[PET-OMAD-S (machine-learned potential)] L10 PtZn (space group P4/mmm): C44 = 80.11 GPa, Poisson's ratio (Hill) = 0.340, longitudinal sound velocity vl (polycrystalline) = 4.221 km s⁻¹, transverse acoustic velocity vT in polycrystalline form = 2.080 km s⁻¹, Debye temperature from elastic constants = 289.0 K
[DFT (LDA)] 3C-gallium monophosphide: C44 = 71.46 GPa, Poisson's ratio (Hill) = 0.243, empirically estimated Vickers hardness = 8.485 GPa, longitudinal sound velocity vl (polycrystalline) = 6.233 km s⁻¹, transverse acoustic velocity vT in polycrystalline form = 3.632 km s⁻¹, Debye temperature from elastic constants = 444.7 K; vs observed: C44 = 71.6 GPa (cubic, single crystal, 298 K), Poisson's ratio = 0.31 (single crystal), Knoop hardness = 950 kgf/mm², or 9.32 GPa (zinc-blende), longitudinal speed of sound = 6.32 km/s (298 K), transverse speed of sound = 3.75 km/s, Debye temperature = 460 K (cubic)